Simulation summary

## AcCeS₃ [Pnma, #62]
r2SCAN+rVV10 results
unit cell volume: 516.8 Å³
number of atoms in the cell: 20

## Ga₂Zn₃Te₆ [C2, #5]
r2SCAN+rVV10 results
unit cell volume: 645.5 Å³
number of formula units Z: 2
volume per atom: 29.34 Å³

## CuZr₄P [P4/mcc, #124]
r2SCAN results
unit cell volume (12 atoms): 226.2 Å³

## RuTiCa₄O₈ [Cmmm, #65]
r2SCAN results
unit cell volume: 352.3 Å³
number of formula units Z: 2
volume per atom: 12.58 Å³

## cubic ZrO₂
PBE results
unit cell volume (Z = 4): 133.8 Å³

## CdAgRbCl₄ [P2₁/m, #11]
r2SCAN+rVV10 results
unit cell volume: 385.3 Å³
number of formula units Z: 2

## AgLi₂ [P6/mmm, #191]
PBE results
unit cell volume (Z = 1): 49.30 Å³

## SrTe₂ [I4/mcm, #140]
PBEsol results
unit cell volume (12 atoms): 400.4 Å³

## Ra₂Tl₂O₅ [Pbam, #55]
r2SCAN results
unit cell volume: 328.7 Å³
number of atoms in the cell: 18
volume per atom: 18.26 Å³

## CoLiSi [Pnma, #62]
r2SCAN results
unit cell volume: 130.2 Å³
number of formula units Z: 4

## C₁₂H₁₃Cl₃O [P2₁, #4]
r2SCAN+rVV10 results
unit cell volume: 610.7 Å³
number of atoms in the cell: 58

## Hg₄Pb₃Se₂Te₅ [R3m, #160]
r2SCAN results
unit cell volume (hexagonal axes, Z = 3): 1615 Å³

## IrPtTe₃ [R-3m, #166]
vdW-DF3-opt2 results
unit cell volume (hexagonal axes, Z = 6): 715.2 Å³

## ZnBe2Te3 [P63/mmc]
r2SCAN+rVV10 results
unit cell volume: 325.6 Å³
number of atoms in the cell: 12
volume per atom: 27.13 Å³

## In₂Ti₃Zr₃C₂ [P-4m2, #115]
PBEsol results
unit cell volume (10 atoms): 167.6 Å³

## full-Heusler Pd₂LiGe
LDA results
unit cell volume (16 atoms): 209.1 Å³

## Sc2CBr2 [P3m1]
r2SCAN+rVV10 results
unit cell volume (Z = 1): 99.35 Å³

## AgYSi [P6₃/mmc, #194]
HSE06 results
unit cell volume: 124.3 Å³
number of atoms in the cell: 6

## BaTe₃O₉ [P2₁/m, #11]
HSE06 results
unit cell volume (26 atoms): 379.3 Å³
volume per atom: 14.59 Å³

## Ag₅Eu [P6/mmm, #191]
PET-OMat-S (machine-learned potential) results
unit cell volume (6 atoms): 131.3 Å³

## Ga₅Ta₆ [P6₃/mmc, #194]
r2SCAN results
unit cell volume (Z = 2): 371.8 Å³

## TiZr₂Pb₃O₉ [Pm, #6]
r2SCAN results
unit cell volume: 211.2 Å³
number of atoms in the cell: 15
volume per atom: 14.08 Å³

## AgCuB₂S₄ [I-4, #82]
r2SCAN+D4 results
unit cell volume (16 atoms): 239.6 Å³

## Ga₆YSb₃Se₆ [P6₃mc, #186]
r2SCAN+rVV10 results
unit cell volume (32 atoms): 895.4 Å³